{"formula": "tetragonal MoSi₂(001)/hexagonal AlN(101̄0) interface", "xc": "r²SCAN+rVV10 with HSE06 band edges", "remark": "this method failed a lab check: a barrier's change between two metals on one substrate", "electron barrier [eV]": 2.34, "hole barrier [eV]": 3.30}
{"formula": "Al(001) on Al2O3(0001) (corundum structure)", "xc": "r²SCAN+rVV10 with HSE06 band edges", "electron barrier [eV]": 4.56, "experimental value": "Al on Al2O3: Schottky barrier for electrons 2 eV (passive or anodic film on its parent metal, in electrolyte, internal photoemission)"}
{"formula": "Be substituting for Ga at the Al(001)/GaAs(001) interface, As-terminated", "case": "1.56·10¹⁴ at./cm²", "xc": "DFT-HSE06", "remark": "an idealized interface; the same calculation in r2SCAN failed its lab check on Si and Ge", "electron barrier [eV]": 1.22, "hole barrier [eV]": 0.13}
{"formula": "LaZn₅ on top of ZnO(101̄0)", "xc": "r²SCAN with HSE06 band edges", "remark": "this method failed its lab check", "electron barrier [eV]": -0.23, "hole barrier [eV]": 2.73}
{"formula": "ErZn₁₂ on top of AlN(101̄0)", "xc": "r²SCAN with HSE06 band edges", "remark": "this method failed its lab check; 4f levels left out", "electron barrier [eV]": 2.46, "hole barrier [eV]": 3.15}
{"formula": "YCo₅ on top of ZnO(0001)", "xc": "r²SCAN with HSE06 band edges", "remark": "this method failed its lab check", "electron barrier [eV]": -0.08, "hole barrier [eV]": 2.58}
{"formula": "Cr(110) on Ta2O5(100) (B-type pentoxide structure)", "xc": "r²SCAN+rVV10 with HSE06 band edges", "electron barrier [eV]": 0.930}
{"formula": "Dy on BeTe(110)", "xc": "r²SCAN with HSE06 band edges", "remark": "this method failed a lab check: a barrier's change between two contacts on one III–V crystal; this method failed a lab check: a barrier's change between two nitrides or other such compounds on Si or Ge; 4f levels left out", "electron barrier [eV]": 0.365, "hole barrier [eV]": 2.04}
{"formula": "tetragonal YSi₂(001)/hexagonal CdS(101̄0) interface", "xc": "r²SCAN+rVV10 with HSE06 band edges", "remark": "this method failed a lab check: a barrier's change between two metals on one substrate", "electron barrier [eV]": 0.71, "hole barrier [eV]": 1.48}
{"formula": "Ni(111) bonded to rock salt-structured MgO(110)", "xc": "r²SCAN+rVV10 with HSE06 band edges", "electron barrier [eV]": 3.14}
{"formula": "AuSn on top of BAs(110)", "xc": "r²SCAN with HSE06 band edges", "remark": "this method failed its lab check", "electron barrier [eV]": 1.44, "hole barrier [eV]": 0.32}
{"formula": "fcc Au(100)/orthorhombic KAuO₂(010) interface", "xc": "r²SCAN+rVV10 with HSE06 band edges", "remark": "this method failed a lab check: a barrier's change between two metals on one substrate", "electron barrier [eV]": 1.96, "hole barrier [eV]": 0.941}
{"formula": "monolayer WSe2 on VN(100)", "xc": "r²SCAN+rVV10 with HSE06 band edges", "remark": "this method failed a lab check: a barrier's change between two contacts, against spectra", "electron barrier [eV]": 0.437, "hole barrier [eV]": 1.31}
{"formula": "Cu(001) bonded to scheelite-structured PbWO₄(001)", "xc": "r²SCAN+rVV10 with HSE06 band edges", "electron barrier [eV]": 1.48}
{"formula": "YSi on top of GaN(101̄0)", "xc": "r²SCAN with HSE06 band edges", "remark": "this method failed its lab check", "electron barrier [eV]": 1.04, "hole barrier [eV]": 2.11}
{"formula": "Ag(001) bonded to SiC(110) (zinc blende type)", "xc": "r²SCAN+rVV10 with HSE06 band edges", "electron barrier [eV]": 0.58, "experimental value": "Ag on SiC (6H): Schottky barrier for electrons 1.1 eV ((000-1) face, n-type, C-face, as-deposited contact)"}
{"formula": "Si₂Ta₂O₉ on a GaAs substrate", "xc": "r²SCAN with hybrid band edges", "remark": "a learned potential made the glass; this method failed its lab check", "electron barrier [eV]": 1.597, "hole barrier [eV]": 3.928}
{"formula": "Zr in place of Ni at the interface of NiSi(010) on Si(001)", "case": "1.69×10¹⁴ per cm²", "xc": "DFT-r2SCAN", "remark": "another sort of site lies lower; a nearly equal site gives another shift; a lone dopant may differ; an idealized interface; this method failed its lab check", "electron barrier [eV]": 0.59, "hole barrier [eV]": 0.19}
{"formula": "PtS₂ monolayer supported on PtTe₂", "xc": "r²SCAN+rVV10 with HSE06 band edges", "remark": "this method failed a lab check: a barrier's change between two contacts, against spectra", "electron barrier [eV]": 0.516, "hole barrier [eV]": 2.134}
{"formula": "InSe monolayer supported on VS₂", "xc": "r²SCAN+rVV10 with HSE06 band edges", "remark": "this method failed a lab check: a barrier's change between two contacts, against spectra", "electron barrier [eV]": 1.352, "hole barrier [eV]": 1.06}
{"formula": "TiIr on F-terminated diamond(110)", "xc": "r²SCAN with HSE06 band edges", "remark": "this method failed its lab check", "electron barrier [eV]": 1.71, "hole barrier [eV]": 3.59}
{"formula": "monoclinic TaSe₃(102̄)/rhombohedral NaInSe₂(112̄0) interface, coincidence cell 2", "xc": "r²SCAN+rVV10 with HSE06 band edges", "remark": "this method failed a lab check: a barrier's change between two metals on one substrate", "electron barrier [eV]": 1.06, "hole barrier [eV]": 0.724}
{"formula": "trigonal Sc₂C(011̄1)/tetragonal BaS₃(100) interface", "xc": "r²SCAN+rVV10 with HSE06 band edges", "remark": "this method failed a lab check: a barrier's change between two metals on one substrate", "electron barrier [eV]": 1.14, "hole barrier [eV]": 1.31}
{"formula": "TiNi on top of GaN(0001̄)", "xc": "r²SCAN with HSE06 band edges", "remark": "this method failed its lab check", "electron barrier [eV]": 0.33, "hole barrier [eV]": 2.82}
{"formula": "marcasite-type CuSe₂(010)/tetragonal RbAgO(110) interface, coincidence cell 3", "xc": "r²SCAN+rVV10 with HSE06 band edges", "remark": "this method failed a lab check: a barrier's change between two metals on one substrate", "electron barrier [eV]": 2.05, "hole barrier [eV]": 0.833}
{"formula": "TiIr on top of diamond(111)", "xc": "r²SCAN with HSE06 band edges", "remark": "this method failed its lab check", "electron barrier [eV]": 3.90, "hole barrier [eV]": 1.39}
{"formula": "hexagonal Hf(101̄1)/orthorhombic BiInO₃(100) interface, coincidence cell 2", "xc": "r²SCAN+rVV10 with HSE06 band edges", "remark": "this method failed a lab check: a barrier's change between two metals on one substrate", "electron barrier [eV]": 1.31, "hole barrier [eV]": 2.53}
{"formula": "tetragonal Ta₅Ge₃(211)/cubic Si(111) interface", "xc": "r²SCAN+rVV10 with HSE06 band edges", "remark": "this method failed a lab check: a barrier's change between two metals on one substrate", "electron barrier [eV]": 0.41, "hole barrier [eV]": 0.71}
{"formula": "P63/mmc Ta2AlC(0001) on R-3m Sr3V2O8(0001)", "xc": "r²SCAN+rVV10 with HSE06 band edges", "remark": "this method failed a lab check: a barrier's change between two metals on one substrate", "electron barrier [eV]": 0.43, "hole barrier [eV]": 4.80}
{"formula": "Be₄B on top of Si(001)", "xc": "r²SCAN with HSE06 band edges", "remark": "this method failed its lab check", "electron barrier [eV]": 0.57, "hole barrier [eV]": 0.55}
{"formula": "monolayer MoSSe (S side down) on HfN(100)", "xc": "r²SCAN+rVV10 with HSE06 band edges", "remark": "this method failed a lab check: a barrier's change between two contacts, against spectra", "electron barrier [eV]": 0.371, "hole barrier [eV]": 1.58}
{"formula": "PdS₂ monolayer supported on NbSe₂", "xc": "r²SCAN+rVV10 with HSE06 band edges", "remark": "this method failed a lab check: a barrier's change between two contacts, against spectra", "electron barrier [eV]": 1.49, "hole barrier [eV]": 0.747}